Task: estimate the DFT-r2SCAN result for Bi1 Mg2 Pd9 (P4/mmm, No. 123).
Answer: energy above hull (E_hull) 11 meV/atom, cohesive energy of the solid 3.95 eV/atom, density of states at the Fermi level 0.81 per eV per atom, Sommerfeld constant without mass enhancement 22.8 mJ/(mol K²), density ρ 10.6 g/cm3 and formation energy with SOC -0.375 eV/atom

Task: estimate the DFT-r2SCAN result for Ca2 In1 Pt3 Zn4 (P-4m2, No. 115).
Answer: energy above hull (E_hull) 69 meV/atom, cohesive energy of the solid 3.62 eV/atom, density of states at the Fermi level 0.31 per eV per atom, Sommerfeld constant without mass enhancement 7.3 mJ/(mol K²), density ρ 9.05 g/cm3 and formation energy with SOC -0.646 eV/atom

Task: estimate the r²SCAN, harmonic, at constant volume result for As1 Os1 P1 (Pmn21, No. 31).
Answer: isochoric heat capacity at 298 K from r2SCAN harmonic lattice dynamics 65.4 J/(mol K)

Q: What does PBEsol+DMFT give for Nb1 O4 Ru1 (Cmmm, No. 65) (lattice fixed to that of NbGeO4)?
A: The Sommerfeld parameter γ is 27.930 mJ/(mol K²).

Q: What does DFT-r2SCAN give for Mg3 Pt5 (Pbam, No. 55)?
A: The energy above hull (E_hull) is 16 meV/atom, the cohesive energy of the solid is 4.94 eV/atom, the density of states at the Fermi level is 0.48 per eV per atom, the Sommerfeld constant without mass enhancement is 9.12 mJ/(mol K²), the density ρ is 14.17 g/cm3 and the formation energy with SOC is -0.718 eV/atom.

Task: estimate the DFT-r2SCAN result for Al1 Fe4 Ti1 (F-43m, No. 216).
Answer: energy above hull (E_hull) 27 meV/atom, cohesive energy of the solid 4.69 eV/atom, density of states at the Fermi level 0.40 per eV per atom, Sommerfeld constant without mass enhancement 5.64 mJ/(mol K²) and density ρ 6.47 g/cm3

Task: estimate the r²SCAN+U result for Ca2CoNbO6 (P21/c).
Answer: S_vib at 50 K 6 J/(mol K), S_vib at 100 K 33 J/(mol K), S_vib at 200 K 108 J/(mol K), S_vib at 298 K 176 J/(mol K), S_vib at 600 K 325 J/(mol K) and S_vib at 1000 K 447 J/(mol K)

Q: What does r²SCAN+rVV10, quasi-harmonic to first order, at constant pressure, with the electrons' part, if any give for Al1 Ga1 Sb2 (R3m, No. 160)?
A: The constant-pressure heat capacity Cp at 300 K computed with the r2SCAN functional is 93.2 J/(mol K).

Task: estimate the PBEsol+DMFT result for Pd1 Sb2 (Pnnm, No. 58).
Answer: Sommerfeld parameter γ 3.243 mJ/(mol K²)

Q: What does DFT-r2SCAN give for La(SH)3 (P63/m)?
A: The S_vib at 50 K is 16.1 J/(mol K), the S_vib at 100 K is 51.1 J/(mol K), the S_vib at 200 K is 115.5 J/(mol K), the S_vib at 298 K is 163.8 J/(mol K), the S_vib at 600 K is 260.4 J/(mol K) and the S_vib at 1000 K is 337.4 J/(mol K).

Task: estimate the DFT-r2SCAN result for Ag1 K1 O1 (I4/mmm, No. 139).
Answer: constant-volume heat capacity at 50 K 24.9 J/(mol K), constant-volume heat capacity at 100 K 44.4 J/(mol K), constant-volume heat capacity at 200 K 60.3 J/(mol K), constant-volume heat capacity at 298 K 66.9 J/(mol K), constant-volume heat capacity at 600 K 72.6 J/(mol K) and constant-volume heat capacity at 1000 K 74.1 J/(mol K)

Task: estimate the PBEsol+DMFT result for rhombohedral Ni3C.
Answer: Sommerfeld parameter γ 8.244 mJ/(mol K²)

Task: estimate the DFT-r2SCAN result for B6 Er2 Ni21 (Fm-3m, No. 225).
Answer: energy above hull (E_hull) 0.0 meV/atom, density of states at the Fermi level 0.51 per eV per atom, Sommerfeld constant without mass enhancement 35.1 mJ/(mol K²), density ρ 9.23 g/cm3 and net moment of the non-4f electrons 1 μB per formula unit

Q: What does a learned potential, harmonic, on a structure that the potential relaxed and DFT didn't give for Li2NiTiO4 (P2/m)?
A: The edge ratio ν_high/ν_low of the lowest-lying vibrational band gap predicted by an ML potential (1 for a gapless spectrum) is 1, the zero-point vibrational energy (ZPVE) from a machine-learning interatomic potential is 69.3 meV/atom and the vibrational contribution to the entropy at T = 298 K (ML potential) is 130.4 J/(mol K).

Q: What does r²SCAN, harmonic, at constant volume give for F5 Li4 Na1 (R-3m, No. 166)?
A: The isochoric heat capacity at 298 K from r2SCAN harmonic lattice dynamics is 207 J/(mol K).

Q: What does PBEsol+DMFT give for TaNiPt (Amm2) (1 + 1 superlattice)?
A: The Sommerfeld parameter γ is 3.000 mJ/(mol K²).